r2SCAN predicts that Mo2YSiC [Cmcm] has a ρ × λ (worst axis) of 48.3 ×10⁻¹⁶ Ω m². r2SCAN predicts that V12Pt3Si [Pmmm] has a ρ × λ (worst axis) of 21.3 ×10⁻¹⁶ Ω m². r2SCAN predicts that PtNi14Cr [P4/mmm] has a ρ × λ (worst axis) of 8.73 ×10⁻¹⁶ Ω m² and a charge-current spin polarization P_j of 25 %. r2SCAN gives InSr4Si [C2/c] a ρ × λ (worst axis) of 159 ×10⁻¹⁶ Ω m² and a charge-current spin polarization P_j of -10 %.